DFT results

According to HSE06, Na2Li2CoTeO6 (C2) has a maximum magnitude of the atomic-sphere moment μ(Co) of 2.62 μ_B. According to HSE06, FrMo2O6 (Fd-3m, #227) has a maximum magnitude of the atomic-sphere moment μ(Mo) of 0.28 μ_B. At the HSE06 level, CoPuBr6 (C2/m, #12) shows a maximum magnitude of the atomic-sphere moment μ(Pu) of 4.09 μ_B and a maximum magnitude of the atomic-sphere moment μ(Co) of 2.67 μ_B. At the HSE06 level, Ni5O8 (R-3m, #166) shows a maximum magnitude of the atomic-sphere moment μ(Ni) of 1.70 μ_B. According to HSE06, MnI2F2 (Cmmm, #65) has a maximum magnitude of the atomic-sphere moment μ(Mn) of 3.17 μ_B. According to HSE06, NaIrIO6 (P312, #149) has a maximum magnitude of the atomic-sphere moment μ(Ir) of 0.47 μ_B and a maximum magnitude of the atomic-sphere moment μ(O) of 0.13 μ_B. According to HSE06, TiF3 (Cmmm) has a maximum magnitude of the atomic-sphere moment μ(Ti) of 0.73 μ_B. According to HSE06, FePdF6 (R-3, #148) has a maximum magnitude of the atomic-sphere moment μ(Fe) of 4.05 μ_B and a maximum magnitude of the atomic-sphere moment μ(Pd) of 0.60 μ_B. According to HSE06, CaNi2AsN (Cmcm) has a maximum magnitude of the atomic-sphere moment μ(Ni) of 0.76 μ_B and a maximum magnitude of the atomic-sphere moment μ(N) of 0.45 μ_B. According to HSE06, V3O4F2 (C2/m, #12) has a maximum magnitude of the atomic-sphere moment μ(V) of 1.52 μ_B. According to HSE06, AgBiO3 (Cmmm) has a maximum magnitude of the atomic-sphere moment μ(Ag) of 0.29 μ_B and a maximum magnitude of the atomic-sphere moment μ(O) of 0.20 μ_B. At the HSE06 level, LiSr3FeO6 (R-3c, #167) shows a maximum magnitude of the atomic-sphere moment μ(Fe) of 2.78 μ_B.